First-principles data

formula  symmetry  theory  remark  total magnetic moment per formula unit [Bohr magnetons]
Ti₅Co₄In intermetallic  P4/mmm  r2SCAN meta-GGA  -  4.1
thallium manganese tin chloride (Tl₂MnSnCl₆)  R3̄  HSE12  not the ground state  5.0
GdCo2  F-43m  GGA-PBEsol  -  0.01
sodium manganese oxide (Na₆Mn₇O₁₄)  R3̄  r2SCAN meta-GGA  another spin order may be lower  26.97
Cl1 Gd3 O4  R3̄m  r2SCAN meta-GGA  the magnetic order is undecided  7.00
Ga4 S3 Se1  R3m  r2SCAN+rVV10  -  0.00
CaMgFe2O5  Cmcm  r2SCAN+U  -  0.00
rubidium barium neptunium oxide (Rb₂Ba₂NpO₆)  C2/m  r2SCAN meta-GGA  -  1.00